Computed values

PtSiSb [Pbca], tin incorporated on the antimony sublattice, in the growth that favours it most by r2SCAN with HSE06 band edges → formation energy at the VBM for charge state 0 0.41 eV, formation energy at the VBM for charge state -1 0.41 eV
Bi2RuO6 [P42/mnm] by r2SCAN meta-GGA → electric field gradient (EFG) Vzz at bismuth nuclei 12.2 ×10²¹ V/m², quadrupole asymmetry parameter for bismuth 0.48, magnitude of e²qQ/h at the Bi site 124 MHz, Bi NQR frequency ν_NQR (highest line) 20.3 MHz, electric field gradient (EFG) Vzz at ruthenium nuclei 2.29 ×10²¹ V/m², quadrupole asymmetry parameter for ruthenium 0.52
Ca4Al6O12S [I-43m], at 600 K by r2SCAN meta-GGA → frequency at 90% cumulative lattice thermal conductivity 367 cm⁻¹
CaNiPdO4 [Imma] by r2SCAN+U → energy separation to the next valence band of the same spin 0.28 eV